MnTiTe4 (manganese titanium telluride) (P2/m, no. 10)
functional: r2SCAN+rVV10
principal component of the electric field gradient at the manganese site: 1.49 ×10²¹ V/m²
(Vxx − Vyy)/Vzz at the Mn site: 0.45
modulus of the manganese nuclear quadrupole coupling e²Qq/h: 11.9 MHz
highest ν_NQR(Mn): 3.45 MHz
principal component of the electric field gradient at the titanium site: 1.95 ×10²¹ V/m²
(Vxx − Vyy)/Vzz at the Ti site: 0.90

NiPdAg (P4/nmm)
functional: r2SCAN
principal component of the electric field gradient at the nickel site: 0.90 ×10²¹ V/m²
(Vxx − Vyy)/Vzz at the Ni site: 0.00
modulus of the nickel nuclear quadrupole coupling e²Qq/h: 3.51 MHz
highest ν_NQR(Ni): 1.75 MHz
principal component of the electric field gradient at the palladium site: 1.03 ×10²¹ V/m²
(Vxx − Vyy)/Vzz at the Pd site: 0.00

Ra2MgB2O6 (R-3m, no. 166)
functional: r2SCAN
principal component of the electric field gradient at the boron site: 2.62 ×10²¹ V/m²
(Vxx − Vyy)/Vzz at the B site: 0.00
modulus of the boron nuclear quadrupole coupling e²Qq/h: 2.57 MHz
highest ν_NQR(B): 1.29 MHz
principal component of the electric field gradient at the oxygen site: -7.07 ×10²¹ V/m²
(Vxx − Vyy)/Vzz at the O site: 0.68

Na5TbW4O16 (sodium terbium tungsten oxide) (I41/a, no. 88)
functional: r2SCAN
principal component of the electric field gradient at the tungsten site: -17.2 ×10²¹ V/m²
(Vxx − Vyy)/Vzz at the W site: 0.18

intermetallic CoNi5Pt6 (Immm, no. 71)
functional: r2SCAN
principal component of the electric field gradient at the cobalt site: -4.02 ×10²¹ V/m²
modulus of the cobalt nuclear quadrupole coupling e²Qq/h: 40.8 MHz
highest ν_NQR(Co): 8.73 MHz

Mg2ZrNbN4 (magnesium zirconium niobium nitride) (P2/m, no. 10)
functional: r2SCAN
principal component of the electric field gradient at the zirconium site: 0.48 ×10²¹ V/m²
(Vxx − Vyy)/Vzz at the Zr site: 0.90
modulus of the zirconium nuclear quadrupole coupling e²Qq/h: 2.03 MHz
highest ν_NQR(Zr): 0.546 MHz
principal component of the electric field gradient at the niobium site: 2.62 ×10²¹ V/m²
(Vxx − Vyy)/Vzz at the Nb site: 0.55

AlHgIO6 (P-31c, no. 163)
functional: r2SCAN
principal component of the electric field gradient at the aluminum site: 0.67 ×10²¹ V/m²
(Vxx − Vyy)/Vzz at the Al site: 0.00
modulus of the aluminum nuclear quadrupole coupling e²Qq/h: 2.37 MHz
highest ν_NQR(Al): 0.710 MHz
principal component of the electric field gradient at the iodine site: 2.69 ×10²¹ V/m²
(Vxx − Vyy)/Vzz at the I site: 0.00

Na4Y3BiTe8 (sodium yttrium bismuth telluride) (R-3m, no. 166)
functional: r2SCAN+rVV10
principal component of the electric field gradient at the yttrium site: 0.084 ×10²¹ V/m²
(Vxx − Vyy)/Vzz at the Y site: 0.02
principal component of the electric field gradient at the bismuth site: -6.39 ×10²¹ V/m²
(Vxx − Vyy)/Vzz at the Bi site: 0.00
modulus of the bismuth nuclear quadrupole coupling e²Qq/h: 65.2 MHz
highest ν_NQR(Bi): 10.9 MHz